Computed values

## orthorhombic Na2N2O3·H2O [#57]
r²SCAN + SOC results
SOC-induced valence-band spin splitting: 0.00 meV
spin-splitting coefficient α_VB: 0.00 eV Å
spin splitting of the conduction band: 0.00 meV
coefficient α of the linear-in-k spin splitting in the conduction band: 0.00 eV Å

## Cs2Sr2(CO3)3 [I213]
r²SCAN + SOC results
SOC-induced valence-band spin splitting: 0.00 meV
spin splitting of the conduction band: 3 meV

## monoclinic Th2NaRb3S6 [#12]
r²SCAN + SOC results
SOC-induced valence-band spin splitting: 0.00 meV
spin-splitting coefficient α_VB: 0.00 eV Å
spin splitting of the conduction band: 0.00 meV
coefficient α of the linear-in-k spin splitting in the conduction band: 0.00 eV Å

## monoclinic AlAuAg2F6 [#12]
r²SCAN + SOC results
SOC-induced valence-band spin splitting: 0.00 meV
spin-splitting coefficient α_VB: 0.00 eV Å
spin splitting of the conduction band: 0.00 meV
coefficient α of the linear-in-k spin splitting in the conduction band: 0.00 eV Å

## CuSnBr3 [C2/m]
r²SCAN + SOC results
SOC-induced valence-band spin splitting: 0.00 meV
spin-splitting coefficient α_VB: 0.00 eV Å
spin splitting of the conduction band: 0.00 meV
coefficient α of the linear-in-k spin splitting in the conduction band: 0.00 eV Å

## tetragonal BiCa2Ba2SbS [#107]
r²SCAN + SOC results
SOC-induced valence-band spin splitting: 0.00 meV
spin splitting of the conduction band: 0.00 meV

## triclinic C7H7ClN2S [#2]
r²SCAN + SOC results
SOC-induced valence-band spin splitting: 0.00 meV
spin-splitting coefficient α_VB: 0.00 eV Å
spin splitting of the conduction band: 0.00 meV
coefficient α of the linear-in-k spin splitting in the conduction band: 0.00 eV Å

## trigonal HfAgNaF6 [#163]
r²SCAN + SOC results
SOC-induced valence-band spin splitting: 0.00 meV
spin-splitting coefficient α_VB: 0.00 eV Å
spin splitting of the conduction band: 0.00 meV
coefficient α of the linear-in-k spin splitting in the conduction band: 0.00 eV Å

## RbAlMo2O8 [P-3m1]
r²SCAN + SOC results
SOC-induced valence-band spin splitting: 0.00 meV
spin-splitting coefficient α_VB: 0.00 eV Å
spin splitting of the conduction band: 0.00 meV
coefficient α of the linear-in-k spin splitting in the conduction band: 0.00 eV Å